Calculated properties

At the DFT (PBEsol) level, Ge2Bi2SeTe4 (Cm) shows a unit cell volume of 548.4 Å³ and a number of atoms in the cell of 18.
According to r2SCAN meta-GGA, InO₆RhSr₂ (P2₁/c) has a unit-cell volume (20 atoms) of 260.6 Å³.
At the revPBE+D3(BJ) level, rock-salt lanthanum monotelluride shows a unit cell volume (8 atoms) of 260.3 Å³ and a volume per atom of 32.54 Å³.
According to r2SCAN+rVV10, AuGdPbTe₃ (Cmcm) has a cell volume V of 711.4 Å³ and a number of formula units Z of 4.
At the r2SCAN meta-GGA level, MgRu₂Ti (P4/mmm) shows a unit cell volume of 58.64 Å³, a number of atoms in the cell of 4 and a volume per atom of 14.66 Å³.
According to PET-MAD-S 1.6 (machine-learned potential), CuGe₂La (Cmcm) has a volume of the unit cell of 320.7 Å³, a number of formula units Z of 4 and a volume per atom of 20.04 Å³.
At the r2SCAN meta-GGA level, Hf4Mn2Fe3Co3 (P-1) (remark: doubtful) shows a volume of the unit cell (Z = 1) of 174.3 Å³ and a volume per atom of 14.52 Å³.
At the rMS-RPBEl level, Al₃Hf₂Mo (R3̄m) shows a unit cell volume (hexagonal axes) of 315.9 Å³ and a number of formula units Z of 3.